Computed values

According to r2SCAN+rVV10, Tl₃YI₆ [R3, rhombohedral] has a volume of the conventional unit cell (hexagonal axes) of 1344 Å³ and a number of formula units Z of 3.

At the DFT-LDA level, mercury telluride [F-43m, cubic] shows a unit cell volume of 271.5 Å³ and a number of atoms in the cell of 8.

According to r²SCAN, BaMgAu₂As₂ [P-3m1, trigonal] has a unit-cell volume of 136.6 Å³, a number of atoms in the cell of 6 and a volume per atom of 22.77 Å³.

At the r2SCAN+SOC level, HfMoZrCN₂ [Cmcm, orthorhombic] shows a unit cell volume (24 atoms) of 276.9 Å³ and a volume per atom of 11.54 Å³.